Simulation summary

Calculations on Sc$_4$Ir$_3$Pt in P4/mmm with r2SCAN meta-GGA yield a ΔE$_{hull}$ of 9 meV per atom, an E$_{coh}$ of 6.56 eV atom⁻¹, a DOS at the Fermi level of 0.31 per eV per atom, a bare linear specific-heat coefficient γ$_b$ of 5.92 mJ/(mol K²), a D$_{calc}$ of 11.72 g cm⁻³ and an E$_{form}$ (SOC) of -1.140 eV atom⁻¹.
With PBEsol+DMFT, we obtain for YTiInAl in P4mm (on the lattice of YScInAl) an electronic specific-heat coefficient γ of 24.072 mJ/(mol K²).
Calculations on MnPt$_8$Al$_2$ in C2/m with r2SCAN meta-GGA yield a ΔE$_{hull}$ of 78 meV per atom, an E$_{coh}$ of 5.70 eV atom⁻¹, a DOS at the Fermi level of 0.64 per eV per atom, a bare linear specific-heat coefficient γ$_b$ of 16.5 mJ/(mol K²), a D$_{calc}$ of 16.91 g cm⁻³ and an E$_{form}$ (SOC) of -0.597 eV atom⁻¹.
With r2SCAN meta-GGA, we obtain for Ba3Cu4Al4 in I-43m a ΔE$_{hull}$ of 127 meV per atom, an E$_{coh}$ of 3.42 eV atom⁻¹, a DOS at the Fermi level of 1.07 per eV per atom, a bare linear specific-heat coefficient γ$_b$ of 27.7 mJ/(mol K²) and a D$_{calc}$ of 4.99 g cm⁻³.
Calculations on Cu$_2$CdGeTe$_4$ in I$\bar{4}$2m with r2SCAN+rVV10, quasi-harmonic to first order, at constant pressure, with the electrons' part, if any yield a r2SCAN-calculated heat capacity Cp at 300 K of 194.4 J/(mol K).
Calculations on Hf2CuIn in I4/mmm with r2SCAN meta-GGA yield a ΔE$_{hull}$ of 61 meV per atom, an E$_{coh}$ of 4.95 eV atom⁻¹, a DOS at the Fermi level of 0.54 per eV per atom, a bare linear specific-heat coefficient γ$_b$ of 5.04 mJ/(mol K²), a D$_{calc}$ of 11.76 g cm⁻³ and an E$_{form}$ (SOC) of -0.199 eV atom⁻¹.
With r2SCAN meta-GGA, we obtain for Ba2Mg2B2TeO10 in Cmce a constant-volume heat capacity at 50 K of 48 J/(mol K), a constant-volume heat capacity at 100 K of 122 J/(mol K), a constant-volume heat capacity at 200 K of 233 J/(mol K), a constant-volume heat capacity at 298 K of 296 J/(mol K), a constant-volume heat capacity at 600 K of 374 J/(mol K) and a constant-volume heat capacity at 1000 K of 403 J/(mol K).
With r2SCAN meta-GGA, we obtain for NaNbSe$_2$ in P6$_3$/mmc a constant-volume heat capacity at 50 K of 22.0 J/(mol K), a constant-volume heat capacity at 100 K of 58.8 J/(mol K), a constant-volume heat capacity at 200 K of 86.0 J/(mol K), a constant-volume heat capacity at 298 K of 93.2 J/(mol K), a constant-volume heat capacity at 600 K of 98.0 J/(mol K) and a constant-volume heat capacity at 1000 K of 99.2 J/(mol K).
With r2SCAN meta-GGA, we obtain for Ti$_3$V$_2$Ga$_3$ in Immm a ΔE$_{hull}$ of 62 meV per atom, an E$_{coh}$ of 4.38 eV atom⁻¹, a DOS at the Fermi level of 0.51 per eV per atom, a bare linear specific-heat coefficient γ$_b$ of 9.60 mJ/(mol K²) and a D$_{calc}$ of 6.20 g cm⁻³.
With r2SCAN meta-GGA, we obtain for D019 Ti$_3$In a ΔE$_{hull}$ of 20 meV per atom, an E$_{coh}$ of 4.29 eV atom⁻¹, a DOS at the Fermi level of 0.68 per eV per atom, a bare linear specific-heat coefficient γ$_b$ of 6.40 mJ/(mol K²) and a D$_{calc}$ of 5.97 g cm⁻³.
Calculations on BiRhSe in P2$_1$/c with r2SCAN meta-GGA yield a ΔE$_{hull}$ of 35 meV per atom, an E$_{coh}$ of 3.86 eV atom⁻¹, a DOS at the Fermi level of 0.19 per eV per atom, a bare linear specific-heat coefficient γ$_b$ of 1.35 mJ/(mol K²), a D$_{calc}$ of 9.82 g cm⁻³ and an E$_{form}$ (SOC) of -0.409 eV atom⁻¹. In the lab, BiRhSe (pyrite type, P213) shows a density of 10.47 g/cm³ (298 K, ordered, X-ray density).
Calculations on La$_2$IrIn$_8$ in P4/mmm with r2SCAN meta-GGA yield a constant-volume heat capacity at 50 K of 146 J/(mol K), a constant-volume heat capacity at 100 K of 228 J/(mol K), a constant-volume heat capacity at 200 K of 261 J/(mol K), a constant-volume heat capacity at 298 K of 268 J/(mol K), a constant-volume heat capacity at 600 K of 273 J/(mol K) and a constant-volume heat capacity at 1000 K of 274 J/(mol K).
With PBEsol+DMFT, we obtain for CoAg$_2$Al$_2$ in Fmmm an electronic specific-heat coefficient γ of 114.30 mJ/(mol K²).
With r2SCAN meta-GGA, we obtain for ScRh$_6$GeP$_3$ in P$\bar{6}$ a ΔE$_{hull}$ of 29 meV per atom, an E$_{coh}$ of 5.52 eV atom⁻¹, a DOS at the Fermi level of 0.44 per eV per atom, a bare linear specific-heat coefficient γ$_b$ of 11.4 mJ/(mol K²) and a D$_{calc}$ of 8.69 g cm⁻³.
Calculations on Ti$_4$Nb$_2$In$_3$N$_3$ in C2/c with r2SCAN meta-GGA yield a ΔE$_{hull}$ of 58 meV per atom, an E$_{coh}$ of 5.47 eV atom⁻¹, a DOS at the Fermi level of 0.50 per eV per atom, a bare linear specific-heat coefficient γ$_b$ of 14.0 mJ/(mol K²) and a D$_{calc}$ of 7.20 g cm⁻³.
Calculations on Ca$_3$Zr$_2$SnN$_6$ in C2/m with r2SCAN meta-GGA yield a lattice vibrational entropy at 50 K of 10 J/(mol K), a lattice vibrational entropy at 100 K of 49 J/(mol K), a lattice vibrational entropy at 200 K of 148 J/(mol K), a lattice vibrational entropy at 298 K of 234 J/(mol K), a lattice vibrational entropy at 600 K of 419 J/(mol K) and a lattice vibrational entropy at 1000 K of 566 J/(mol K).
Calculations on FeNiSi$_2$ in P4/mmm with PBEsol+DMFT yield an electronic specific-heat coefficient γ of 9.336 mJ/(mol K²).
Calculations on Sn$_3$P$_4$ in P$\bar{4}$3m with DFT (PBEsol) yield a lowest Γ-point phonon frequency excluding acoustic modes (imaginary reported as negative) of 69.79 cm-1, a linear CTE α$_{avg}$ (300 K) of 4.723 10⁻⁶/K, a Gruneisen gamma at 300 K of 0.395, an isobaric heat capacity at 300 K of 159.46 J/(mol K) and a S(298.15 K) of 225.75 J/(mol K).
With PBEsol+DMFT, we obtain for CaFeIrGe2 in I-4m2 an electronic specific-heat coefficient γ of 26.115 mJ/(mol K²).
With PBEsol+DMFT, we obtain for CaNbB4 in P6/mmm an electronic specific-heat coefficient γ of 4.842 mJ/(mol K²).
With r2SCAN meta-GGA, we obtain for Nb$_5$Zn in P4/mmm a ΔE$_{hull}$ of 31 meV per atom, an E$_{coh}$ of 5.64 eV atom⁻¹, a DOS at the Fermi level of 0.95 per eV per atom, a bare linear specific-heat coefficient γ$_b$ of 13.44 mJ/(mol K²) and a D$_{calc}$ of 8.47 g cm⁻³.
With r2SCAN meta-GGA, we obtain for BaLaSn$_3$ in Cmcm a ΔE$_{hull}$ of 57 meV per atom, an E$_{coh}$ of 3.89 eV atom⁻¹, a DOS at the Fermi level of 0.46 per eV per atom, a bare linear specific-heat coefficient γ$_b$ of 5.45 mJ/(mol K²), a D$_{calc}$ of 6.04 g cm⁻³ and an E$_{form}$ (SOC) of -0.743 eV atom⁻¹.
With r2SCAN meta-GGA, we obtain for Ba$_3$P$_{14}$ in P2$_1$/c a constant-volume heat capacity at 50 K of 119 J/(mol K), a constant-volume heat capacity at 100 K of 206 J/(mol K), a constant-volume heat capacity at 200 K of 321 J/(mol K), a constant-volume heat capacity at 298 K of 369 J/(mol K), a constant-volume heat capacity at 600 K of 408 J/(mol K) and a constant-volume heat capacity at 1000 K of 418 J/(mol K).
Calculations on BiCoSeO6 in P-31c with r2SCAN+U yield a lattice vibrational entropy at 50 K of 12.6 J/(mol K), a lattice vibrational entropy at 100 K of 41.4 J/(mol K), a lattice vibrational entropy at 200 K of 101.7 J/(mol K), a lattice vibrational entropy at 298 K of 158.4 J/(mol K), a lattice vibrational entropy at 600 K of 288.9 J/(mol K) and a lattice vibrational entropy at 1000 K of 396.9 J/(mol K).